DFT results

compound; symmetry; functional; remark; result
copper magnesium indium sulfide (CuMg2InS4); I-42m, No. 121; r2SCAN; signs depend on the cell's orientation; "electrons' part of the Pockels coefficient (r63) 0.63 pm/V; electrons' part of the Pockels coefficient (r41) 0.70 pm/V"
GaZn3B6PO12; R3m, No. 160; r2SCAN; signs depend on the cell's orientation; "electrons' part of the Pockels coefficient (r33) -0.08 pm/V; electrons' part of the Pockels coefficient (r22) -0.23 pm/V; electrons' part of the Pockels coefficient (r51) 0.16 pm/V; electrons' part of the Pockels coefficient (r13) 0.16 pm/V"
Al9Si2O19B; Cm, No. 8; r2SCAN; signs depend on the cell's orientation; "electrons' part of the Pockels coefficient (r11) -0.03 pm/V; electrons' part of the Pockels coefficient (r33) -0.09 pm/V; electrons' part of the Pockels coefficient (r31) 0.01 pm/V; electrons' part of the Pockels coefficient (r62) -0.06 pm/V; electrons' part of the Pockels coefficient (r42) -0.07 pm/V; electrons' part of the Pockels coefficient (r13) 0.01 pm/V"
niobium molybdenum oxide (Nb2MoO8); P1, No. 1; r2SCAN; signs depend on the cell's orientation; "electrons' part of the Pockels coefficient (r11) 1.74 pm/V; electrons' part of the Pockels coefficient (r53) 0.57 pm/V; electrons' part of the Pockels coefficient (r43) 0.66 pm/V; electrons' part of the Pockels coefficient (r22) 1.18 pm/V; electrons' part of the Pockels coefficient (r32) 0.55 pm/V; electrons' part of the Pockels coefficient (r31) 0.49 pm/V"
barium calcium cadmium antimonide (BaCaCdSb2); Cmc21, No. 36; r2SCAN and r2SCAN+rVV10; signs depend on the cell's orientation; "electrons' part of the Pockels coefficient (r51) 0.88 pm/V; electrons' part of the Pockels coefficient (r23) 0.20 pm/V; electrons' part of the Pockels coefficient (r13) 0.83 pm/V; electrons' part of the Pockels coefficient (r42) 0.21 pm/V; electrons' part of the Pockels coefficient (r33) -0.21 pm/V"
tungsten molybdenum telluride (WMo2Te6); P3m1, No. 156; r2SCAN and r2SCAN+rVV10; signs depend on the cell's orientation; "electrons' part of the Pockels coefficient (r33) 0.31 pm/V; electrons' part of the Pockels coefficient (r22) 0.09 pm/V; electrons' part of the Pockels coefficient (r51) -0.04 pm/V; electrons' part of the Pockels coefficient (r13) -0.01 pm/V"
Sr3C3Te; P-6m2; r2SCAN; signs depend on the cell's orientation; electrons' part of the Pockels coefficient (r22) 1.85 pm/V
Al8SiO14; Pmc21, No. 26; r2SCAN; signs depend on the cell's orientation; "electrons' part of the Pockels coefficient (r33) 0.05 pm/V; electrons' part of the Pockels coefficient (r51) -0.08 pm/V; electrons' part of the Pockels coefficient (r23) -0.09 pm/V; electrons' part of the Pockels coefficient (r42) -0.09 pm/V; electrons' part of the Pockels coefficient (r13) -0.08 pm/V"